Calculated properties

Compound & Symmetry & System & Theory & Result \\
\hline
Ru7Pt & P-6m2, no. 187 & - & PET-OMAD-S (machine-learned potential) & frequency of the lowest Γ-point optical mode (negative values denote imaginary frequencies) 61.25 cm-1 \\
UFe5Si3 & P4/mmm, no. 123 & - & PET-OMat-S (machine-learned potential) & K_0 181 GPa \\
C18H28Cl4N4O10S2Zn & P-1, no. 2 & - & r2SCAN+rVV10 & electron effective mass m_n* (density of states) 16 m0; N_c at 300 K 1.6e+21 cm^-3; spacing of the two lowest CBs 0.33 eV; m_h 5.1 m0; density-of-states mass m_d* for holes 6.7 m0; VB effective density of states at 300 K 4.4e+20 cm^-3 \\
SrIn2N2 & P6_3/mmc, no. 194 & - & HSE06 + spin-orbit coupling & intrinsic Seebeck coefficient along the a axis at 600 K -840 μV K⁻¹; intrinsic Seebeck coefficient along the a axis at 900 K -572 μV K⁻¹; Seebeck coefficient S_c of the undoped material at 600 K -181 μV K⁻¹ \\
C9H6EuN3O7 & P-1 & - & r2SCAN+rVV10 & average Eu Bader charge 2.17 e; average C Bader charge 0.82 e; average O Bader charge -1.26 e; average N Bader charge -0.98 e; average H Bader charge 0.36 e \\
ScBN2 & R3m, no. 160 & - & r2SCAN & enthalpy of formation -0.86 eV atom⁻¹ \\
Ru4Rh5 & R-3m, no. 166 & spin-orbit: if heavy & r2SCAN with the coupling to phonons & Sommerfeld coefficient γ (r2SCAN, SOC-corrected where applicable) 31.84 mJ/(mol K²) \\
MgNi4O8 & R-3m, no. 166 & - & r2SCAN+U and HSE06 & ω_LO,max 684 cm-1 \\
monoclinic HfO2 & P21/c & In on Hf's site next to Ta on Hf's site & r2SCAN & pair binding energy (positive if bound) for In(Hf)′ + Ta(Hf)^{•} → (In(Hf)–Ta(Hf))^{×} 0.30 eV; pair binding energy (positive if bound) for In(Hf)′ + Ta(Hf)^{×} → (In(Hf)–Ta(Hf))′ 0.10 eV; pair binding energy (positive if bound) for In(Hf)′ + Ta(Hf)′ → (In(Hf)–Ta(Hf))′′ -0.10 eV \\
YHf2Ru3 & P4/mmm, no. 123 & - & r2SCAN & spectral position of the reflectivity minimum 430 nm; R_min at the reflectivity dip 41 % \\
Sr2RhN2 & I4/mmm & - & r2SCAN & theoretical density 5.36 g/cm3 \\
Nb3VRu4 & P4/mmm, no. 123 & - & r2SCAN & Nb 4d partial density of states at the Fermi level per eV per Nb atom 0.91; V 3d partial density of states at the Fermi level per eV per V atom 0.70; Ru 4d partial density of states at the Fermi level per eV per Ru atom 0.69 \\